First-principles data

We ran r2SCAN on MoP (P-6m2) and found that its unit cell volume (2 atoms) is 28.83 Å³ and its volume per atom is 14.42 Å³. When Zn2CdHgSe4 (P-42m) is calculated with Stillinger-Weber (force field), the unit cell volume is 201.7 Å³ and the number of formula units Z is 1. When Hg₂MgTe₄Zn (Cm) is calculated with PET-MAD-S 1.6 (machine-learned potential), the unit cell volume (16 atoms) is 533.3 Å³ and the volume per atom is 33.33 Å³. We ran SevenNet-l3i5 (machine-learned potential) on BaGePt₄Sb₃Sr (I2₁2₁2₁) and found that its unit cell volume (Z = 4) is 947.4 Å³ and its volume per atom is 23.69 Å³. When CuGa₂Sc (Cmcm) is calculated with PBEsol, the unit cell volume (Z = 4) is 249.3 Å³ and the volume per atom is 15.58 Å³. We ran r2SCAN on Cu₅IrNi₆ (Immm) (remark: doubtful) and found that its unit cell volume is 269.2 Å³, its number of atoms in the cell is 24 and its volume per atom is 11.22 Å³. We ran r2SCAN+U+rVV10 on CsSrMnI6 (P1) and found that its unit cell volume (Z = 2) is 792.9 Å³. We ran PBEsol on Ag₂BiLi₄Pb (R3m) and found that its unit cell volume (hexagonal axes) is 446.2 Å³ and its number of formula units Z is 3. We ran r2SCAN on S (Pm-3m) and found that its unit cell volume is 16.96 Å³ and its number of atoms in the cell is 1. When CaHfO₃ (calcium hafnate) (Cmcm) is calculated with MACE-MPA-0 (machine-learned potential), the unit cell volume (20 atoms) is 254.2 Å³ and the volume per atom is 12.71 Å³. When BrCaCl₄K (Pna2₁) is calculated with HSEsol, the unit cell volume (28 atoms) is 896.3 Å³. When Al₁₆Pb₇V₆ (Fm-3m) is calculated with PBE, the unit cell volume is 2561 Å³ and the number of formula units Z is 4. When Sn₃Zr₅ (P6₃/mcm) is calculated with PBE, the unit cell volume (16 atoms) is 366.2 Å³. We ran r2SCAN+rVV10 on Cs3K(TeO3)2 (P-3m1) and found that its unit cell volume is 288.2 Å³, its number of formula units Z is 1 and its volume per atom is 24.02 Å³. We ran SOGGA on Ca₂Rh₃Zn (R-3m) and found that its unit cell volume (hexagonal axes) is 309.0 Å³, its number of formula units Z is 3 and its volume per atom is 17.17 Å³. We ran LDA on CsCl-type CuSc and found that its unit cell volume is 31.90 Å³ and its number of atoms in the cell is 2. We ran r2SCAN+U on CoKNi₂O₆ (Cmcm) and found that its unit cell volume (Z = 4) is 512.8 Å³. When delta′-dititanium nitride is calculated with r2SCAN, the unit cell volume is 151.5 Å³, the number of formula units Z is 4 and the volume per atom is 12.63 Å³. We ran r2SCAN on Na₂₂S₃₁Sb₇ (P2) and found that its unit cell volume (60 atoms) is 1480 Å³. We ran PBE on Cs₃TaTe₄ (Cmc2₁) and found that its unit cell volume (Z = 4) is 1625 Å³ and its volume per atom is 50.78 Å³. We ran r2SCAN+rVV10 on K2CuCl2F2 (Cmce) and found that its unit cell volume is 544.0 Å³ and its number of atoms in the cell is 28. When AgGaCl3Br (P1) is calculated with r2SCAN, the unit cell volume is 180.1 Å³ and the number of atoms in the cell is 6. We ran r2SCAN on PbVO4 (I41/amd) and found that its unit cell volume (24 atoms) is 335.5 Å³. We ran r2SCAN+rVV10 on BCoMo (Pnma) and found that its unit cell volume is 120.1 Å³ and its number of formula units Z is 4.